r²SCAN gives LaNi₂GaSn in P4/nmm a crystal density of 7.80 g/cm^3.

r²SCAN gives Zn₃GeTe₂F₆ in C2 a number of 5s electrons per tellurium atom in filled states of 1.9, an occupied Te 5s band center relative to the valence band maximum of -10.46 eV, a number of 5p electrons per tellurium atom in filled states of 4.9, an occupied Te 5p band center relative to the valence band maximum of -1.53 eV, a number of 2p electrons per fluorine atom in filled states of 5.6 and an occupied F 2p band center relative to the valence band maximum of -4.75 eV.

HSE predicts that Ti₃Sn₅S₁₂ in Pm has a computed direct band gap of 0.96 eV, a computed Eg (with SOC) of 0.93 eV and a computed smallest direct gap including spin–orbit coupling (SOC) of 0.96 eV.

HSE06 with spin–orbit coupling gives hole carriers in CuBe₂GaTe₄ in I4̄2m a thermoelectric power at room temperature and a carrier density of 1e+18 cm⁻³ of 367 uV/K, a thermoelectric power at room temperature and a carrier density of 1e+19 cm⁻³ of 199 uV/K, a thermoelectric power at room temperature and a carrier density of 1e+20 cm⁻³ of 95 uV/K and a thermoelectric power at room temperature and a carrier density of 1e+21 cm⁻³ of 30 uV/K.